formula	symmetry	functional	result
Ru2PdNiSi2	P-6m2	MACE-MPA-0 (machine-learned potential)	unit cell volume 77.03 Å³; number of atoms in the cell 6
Sr$_2$MnPt$_4$Sb$_3$	P$\bar{4}$m2, no. 115	DFT (r2SCAN)	cell volume (10 atoms) 224.9 Å³
In$_3$Ga$_3$As$_5$Sb	Pm, no. 6	DFT-PBE	unit cell volume 332.2 Å³; number of atoms in the cell 12
TiAlS$_3$	Pnma, no. 62	DFT (r2SCAN)	volume of the unit cell (20 atoms) 342.1 Å³
ScAlP$_2$	P4/nmm, no. 129	r²SCAN+rVV10	volume of the unit cell 159.5 Å³; number of formula units Z 2
silicon(IV) oxide	R$\bar{3}$c, no. 167	DFT (r2SCAN)	unit cell volume (hexagonal axes) 1509 Å³; number of formula units Z 48
Nb12Ge3Sb	Fm-3	DFT (r2SCAN)	conventional cell volume 1114 Å³; number of formula units Z 4
SrCaAsH	Pmmm, no. 47	DFT-PBE	volume of the unit cell 99.38 Å³; number of formula units Z 1
CaBe$_2$N$_2$	I4/mcm, no. 140	PET-OMat-S+D3(BJ) (machine-learned potential)	cell volume (20 atoms) 202.8 Å³
CoSi2	P4/mmm	hybrid DFT (HSE06)	cell volume V (Z = 1) 36.97 Å³
TbScAl4	R-3m	DFT (r2SCAN)	volume of the unit cell (hexagonal axes, 36 atoms) 686.9 Å³
MgCd3HgTe5	R3m	PET-OMat-S+D3(BJ) (machine-learned potential)	volume of the conventional unit cell (hexagonal axes) 1034 Å³; number of formula units Z 3
Bi$_2$BAlO$_6$	P4/mmm, no. 123	DFT-PBE	unit-cell volume (10 atoms) 101.8 Å³; volume per atom 10.18 Å³
PbZnO$_2$(OH)$_2$	P2$_1$/c, no. 14	r²SCAN+rVV10	volume of the conventional unit cell 153.4 Å³; number of atoms in the cell 16; volume per atom 9.590 Å³
CdZn3S4	P3m1	r²SCAN+D4	volume of the conventional unit cell (8 atoms) 165.6 Å³
La$_2$Pd$_4$Al$_3$Si	P$\bar{4}$m2, no. 115	PET-OMat-S (machine-learned potential)	cell volume V 196.0 Å³; number of atoms in the cell 10